{"compound": "La₂Ni₃GaSn₄", "space_group": "P4̄m2", "method": "DFT (r2SCAN)", "volume-specific absorption cross-section σ_abs/V of a small sphere in H₂O (400–700 nm) [μm²/μm³]": 15, "volume-specific absorption cross-section σ_abs/V of a small sphere in H₂O (700–1350 nm) [μm²/μm³]": 6.6}
{"compound": "Sc4NiPt2Zn", "space_group": "R-3m", "method": "DFT (r2SCAN)", "lightness in the CIE L*a*b* color space": 66, "colour parameter a*": 6, "yellowness (b*)": 9, "C* (CIELAB color)": 11}
{"compound": "Mg₆MnPt₅", "space_group": "Immm", "method": "DFT (r2SCAN)", "Mn atomic magnetic moment μ(Mn) [μ_B]": 4.05}
{"compound": "KPuCl6", "space_group": "C2/m", "method": "r2SCAN+rVV10", "average K Bader charge [e]": 0.91, "average Pu Bader charge [e]": 2.26, "average Cl Bader charge [e]": -0.53}
{"compound": "Cs₃Cd₂PaO₆", "space_group": "P3̄m1", "method": "DFT (r2SCAN)", "Cd–O nearest-neighbor distance [angstrom]": 2.08, "Pa–O nearest-neighbor distance [angstrom]": 2.18, "Cs–O nearest-neighbor distance [angstrom]": 3.04}
{"compound": "CaCu5-type SrPt₅ (303̄1)", "method": "r2SCAN+rVV10", "work function Φ [eV]": 4.4}
{"compound": "SrGa₂Si₂O₈ (010)", "space_group": "P2₁/c", "system": "terminated by O (out of 3 O), with GaSiO₂, 2 O (out of 3 O) and O beneath", "method": "DFT (r2SCAN)", "ESS − EV (filled surface states) [eV]": 0.79, "isotropic surface stress f (tensile positive) [N/m]": 1.2}
{"compound": "YBO3", "space_group": "Cmcm", "system": "(310) surface, ending in 2 B over 2 O, from the bulk band edges", "method": "DFT (r2SCAN)", "CBM depth below vacuum [eV]": 1.0}
{"compound": "dhcp Sm", "method": "DFT (r2SCAN)", "bulk modulus K [GPa]": 36, "experimental value": "Sm (rhombohedral, R-3m): bulk modulus = 37.8 GPa (300 K)"}
{"compound": "Th₅Np₃S₈", "space_group": "R3̄m", "method": "DFT (r2SCAN)", "saturation magnetic polarisation Js [T]": 0.37, "spin polarisation P(EF) [%]": 14}
{"compound": "Sr₂Fe(PO₄)₃", "space_group": "C2/c", "method": "r2SCAN+U", "C46 [GPa]": 7.2}
{"compound": "MgZn₃O₄", "space_group": "Cm", "method": "hybrid DFT (HSE06)", "formation energy per atom [eV per atom]": -1.8}
{"compound": "BaSrReN₃", "space_group": "P6₃/mmc", "method": "DFT (r2SCAN)", "density-of-states mass of conduction electrons [m_e]": 2.6, "NC (300 K) [per cm³]": 1.1e+20, "ΔE to next CB [eV]": 0.00, "hole mass [m_e]": 1.2, "density-of-states mass md* for holes [m_e]": 9.2, "VB effective density of states at room temperature [per cm³]": 7e+20}
{"compound": "Ca2ZnO2Br2", "space_group": "C2/m", "method": "hybrid DFT (HSE06)", "calculated energy gap [eV]": 4.9}
{"compound": "TaSiGe", "space_group": "P3112", "system": "-1.6% uniaxial strain along [0001]", "method": "r2SCAN+SOC", "density of states N(E) averaged over approximately EF ± 0.2 eV [states/eV per atom]": 0.312, "ΔE vs. the undeformed cell [meV per atom]": 5.377, "longitudinal stress in uniaxial tension (+) or compression (−) [GPa]": -7.394}
{"compound": "NH₄AgWS₄", "space_group": "I4̄", "method": "r2SCAN+rVV10", "ΔE_hull [meV per atom]": 28, "cohesive energy (E_coh) [eV per atom]": 3.89, "volumetric mass density [g/cm³]": 3.98, "energy of formation including the spin-orbit interaction [eV per atom]": -0.431}
{"compound": "CrPaRuO₆", "space_group": "P3̄1c", "method": "DFT (r2SCAN)", "Curie point Tc [K]": 201, "magnon bandwidth [meV]": 88}
{"compound": "SrCuAlSe3", "space_group": "P21/m", "method": "hybrid DFT (HSE06)", "calculated energy gap [eV]": 1.8}
{"compound": "Ti₄RhPd", "space_group": "Cmmm", "method": "DFT (r2SCAN)", "average atomic basin volume of rhodium from Bader analysis [Å³]": 21.9, "average atomic basin volume of palladium from Bader analysis [Å³]": 20.6}
{"compound": "BaMgAsF", "space_group": "P4/nmm", "system": "O atom occupying a F lattice site (O_F)", "method": "r2SCAN with HSE06 band edges", "acceptor ionization energy (0/-) [eV]": 0.09, "acceptor level (0/-) below Ec [eV]": 2.11}
{"compound": "ScZrIn", "space_group": "P6₃/mmc", "method": "DFT (r2SCAN)", "imaginary part of the dielectric constant due to interband transitions at 3 eV": 13, "imaginary part of the dielectric constant due to interband transitions at 5 eV": 5.7}
{"compound": "ZrNi₄Sn", "space_group": "F4̄3m", "method": "DFT (r2SCAN)", "formation energy per atom [eV per atom]": -0.4}
{"compound": "GdC₆N₉", "space_group": "Cmcm", "method": "DFT (r2SCAN)", "absolute difference between majority- and minority-spin VBM energies [eV]": 0.01, "fully spin-polarised energy range at the bottom of the conduction band [eV]": 0.20}
{"compound": "BaAgN", "space_group": "C2/m", "system": "at 300 K", "method": "r2SCAN+rVV10", "remark": "metallic, and in good metals electrons carry most of the heat; the lattice part leaves out scattering by electrons, so may be too high", "κL,a [W/m·K]": 1.6, "lattice thermal conductivity κl in the b direction [W/m·K]": 1.1, "LTC along the c-axis [W/m·K]": 0.96}
{"compound": "Sr₂CoPd₃Ge₄", "space_group": "P4̄m2", "method": "DFT (PBEsol)", "density of states N(E) averaged over approximately EF ± 0.2 eV [states/eV per atom]": 0.540, "spin polarization near EF [%]": -4.46, "largest single-site spin moment (m_max) [μ_B]": 0.835}
{"compound": "RbLiOsCl₆", "space_group": "P312", "method": "r2SCAN+rVV10", "absolute difference between majority- and minority-spin VBM energies [eV]": 0.51, "fully spin-polarised energy range at the bottom of the conduction band [eV]": 1.90}
{"compound": "SrAu₂F₈", "space_group": "I422", "method": "DFT (r2SCAN)", "mn* parallel to the (001) plane [m_e]": 6.1, "me* along c [m_e]": 1.9}
{"compound": "TiV₂", "space_group": "I4/mmm", "method": "DFT (r2SCAN)", "Ti 3d partial density of states at the Fermi level per eV per Ti atom": 0.91, "V 3d partial density of states at the Fermi level per eV per V atom": 0.82}
{"compound": "ZnAuTe₂", "space_group": "I4̄2d", "method": "r2SCAN+rVV10", "dip position in the reflection spectrum [nm]": 620, "reflectance at the local minimum of the reflection spectrum [%]": 5}
{"compound": "Zr5Al2Te2", "space_group": "Cmce", "method": "DFT (r2SCAN)", "Vzz(Al) [×10²¹ V/m²]": 0.60, "Al-site field-gradient asymmetry parameter": 0.43, "Al NQCC (absolute value) [MHz]": 2.13, "position of the highest-frequency peak in the aluminum NQR spectrum [MHz]": 0.617, "Vzz(Te) [×10²¹ V/m²]": -1.88, "Te-site field-gradient asymmetry parameter": 0.04}
{"compound": "Ga₃AlP₄", "space_group": "P4̄3m", "method": "r2SCAN with spin–orbit coupling", "intrinsic carrier concentration at 900 K [per cm³]": 1.3e+15}
{"compound": "CaAuSb", "space_group": "P6₃mc", "method": "revTPSS", "remark": "doubtful: it includes the strain energy of another functional's geometry", "formation energy per atom [eV per atom]": -0.8}